Simulation summary

crystal & symmetry & system & functional & remark & result \\
\hline
cubic YPdP & No. 216 & - & PET-OMAD-S+D3(BJ) (machine-learned potential) & - & atomic volume 19.0 Å3/atom \\
orthorhombic InAlN2 & No. 33 & H interstitial & DD-RSH-CAM & - & ε(1+/0) − Ev 3.15 eV; Ec − ε(1+/0) 0.03 eV \\
tetragonal Mn2Pd9Te & No. 123 & - & DFT (r2SCAN) & - & D(EF) with spin-orbit interaction 0.74 per eV per atom \\
orthorhombic Ti3Pt4Si4 & No. 71 & - & DFT (r2SCAN) & - & d ln μ/d ln V of the magnetic moment μ 4.02; bulk modulus B 193 GPa \\
Sc4GeBiTe2 & P2/m & - & r2SCAN+rVV10 & - & stiffness coefficient c46 16.2 GPa \\
half-Heusler ZrPdPb & - & temp. 600 K & DFT (r2SCAN) & - & median mean free path of heat carriers 49 nm; median group velocity vg of the heat carriers 2.1 km/s; τ_median of heat-conducting phonons 16 ps \\
rhombohedral SrTa3O6 & No. 160 & W atom occupying a Ta lattice site, 1 out of 15 & HSE12 & doubtful: the cell isn't fully relaxed & N(E) within ~0.4 eV of EF 0.206 states/eV per atom \\
rhombohedral potassium lutetium sulfide (KLuS2) & No. 166 & temp. 300 K & DFT (r2SCAN) & - & v_median of heat carriers along the axis of smallest κ 1.7 km/s; median relaxation time of heat-carrying phonons along the lowest-κ direction 31 ps \\
orthorhombic Hf2MnCo2 & No. 71 & - & DFT (r2SCAN) & - & average volume of hafnium atoms by Bader partitioning 14.7 Å3; average volume of manganese atoms by Bader partitioning 14.2 Å3; average volume of cobalt atoms by Bader partitioning 16.9 Å3 \\
monoclinic Bi3GaO6 & No. 14 & - & r2SCAN with spin–orbit coupling & - & band gap Eg including spin-orbit coupling (r2SCAN) 2.15 eV \\
orthorhombic BaSrAuGe3 & No. 69 & - & DFT (r2SCAN) & - & ωp 1.62 eV; rms electron group velocity at EF 3.79 ×10⁵ m/s; ρλ 82.6 ×10⁻¹⁶ Ω m²; smallest principal plasma frequency 1.11 eV; largest principal plasma frequency 2.13 eV; ρλ product along the best axis 48.8 ×10⁻¹⁶ Ω m² \\
tetragonal TiMnPt6 & No. 123 & - & DFT (r2SCAN) & - & optical absorption per unit volume of a small spherical particle in water between 400 and 700 nm 8.3 μm²/μm³; optical absorption per unit volume of a small spherical particle in water between 700 and 1350 nm 2.9 μm²/μm³ \\
tetragonal VWPd4 & No. 123 & - & DFT (r2SCAN) & - & atomic volume 14.8 Å3/atom \\
tetragonal magnesium germanium arsenide (MgGeAs2) & No. 122 & temperature: 300 & Boltzmann equation in PBEsol & - & average phonon thermal conductivity at room temperature from Boltzmann transport with the PBEsol functional 8.99 W/(m·K); smallest principal value of the PBEsol BTE lattice thermal conductivity tensor at room temperature 8.74 W/(m·K); ratio of κph in the most conductive direction to that in the least conductive (300 K, Boltzmann equation, PBEsol) 1.09; PBEsol-BTE average phonon linewidth normalized by frequency at room temperature 0.89 %; interband tunnelling share of κ_lat at room temperature (Boltzmann equation, PBEsol functional) 1.58 % \\
orthorhombic SrRh5As2 & No. 71 & - & DFT (r2SCAN) & - & incompressibility 154 GPa \\
GdMn3V4O12 & R-3 & - & r2SCAN+U & has imaginary modes & min. phonon freq. (imag. as negative) -355 1/cm \\